## ScRuCoP2 (I-4m2)
PBEsol+DMFT results
electronic heat capacity coefficient γ: 6.240 mJ/(mol K²)